First-principles data

r2SCAN meta-GGA predicts that tetragonal Ti4MoIr3 [I4/mmm] has a phonon energy below which half of the resistivity at 77 K lies of 12 meV.

HSE06 hybrid DFT gives Sn3Si2 [Imm2] (-1% uniaxial strain along [010]) a volume of 28 Å³ per atom.

r2SCAN meta-GGA predicts that hexagonal Mg14GaSb [P-6m2] has an electrons per atom (filled shells, Ga 4s) of 1.8, a band centre from the Fermi level (filled shells, Ga 4s) of -6.02 eV, an electrons per atom (filled shells, Ga 4p) of 3.5, a band centre from the Fermi level (filled shells, Ga 4p) of -2.62 eV, an electrons per atom (filled shells, Sb 5s) of 1.9 and a band centre from the Fermi level (filled shells, Sb 5s) of -9.78 eV.

r2SCAN with HSE06 band edges gives a Nb-on-Dy antisite in tetragonal DyNbO4 (remark: further charges may be stable; 4f levels left out) a transition level above valence band (+2/+1) of 3.44 eV, a transition level below conduction band (+2/+1) of 2.01 eV, a transition level above valence band (+1/0) of 4.06 eV and a transition level below conduction band (+1/0) of 1.40 eV.

r2SCAN+rVV10 predicts that monoclinic ordered Cs1.5Na0.5InBr3 [C2/m] has a hole mass (at 12° from a) of 1.6 m_e, a hole mass (along b) of 2.6 m_e and a hole mass (at 12° from the normal to the ab plane) of 10 m_e.

rVV10 gives Ta replacing Zr in monoclinic ZrMo2O8 [C2/m] (on 1 of 4 sublattice sites) (remark: doubtful: it relaxed to a cell whose proportions differ from the given one's by over 8%) a calculated widest gap near the Fermi level of 2.916 eV and a calculated gap between filled and empty levels of 0.000 eV.

r2SCAN meta-GGA gives monoclinic La3Rh2Cu4 [C2/m] a reflectance (450 nm) of 53 %, a reflectance (550 nm) of 57 %, a reflectance (633 nm) of 55 % and a reflectance (650 nm) of 55 %.

r2SCAN meta-GGA gives orthorhombic BaLaMg10 [Pmmm] a quadrupole coupling size (La) of 5.71 MHz and a highest NQR line (La) of 1.16 MHz.

r2SCAN+rVV10 gives amorphous Ta58Pb42 oxide (remark: a learned potential made the glass) a density of 8.11 g/cm³.

r2SCAN meta-GGA predicts that tetragonal CaPtAl2Si [I4mm] has a resistivity times mean free path along worst axis of 23.5 ×10⁻¹⁶ Ω m².

r2SCAN + SOC predicts that VFeRu [P-3m1] has a magnetic anisotropy constant of 0.94 MJ/m³, a magnetic anisotropy energy of 0.23 meV per magnetic atom, a magnetic anisotropy field of 2.8 T, a magnetic hardness parameter of 1.28, a bound on the energy product of 144 kJ/m³ and a spin magnetisation of 0.85 T.

r2SCAN+U predicts that Rb2WF7 [Pmn21] has an electron density of states mass of 19 m_e, an effective density of conduction states at 300 K of 2.1e+21 per cm³, a distance to the next conduction band of its spin of 0.00 eV, a distance to the conduction bottom of the other spin of 0.55 eV, a hole mass of 26 m_e and a hole density of states mass of 12 m_e.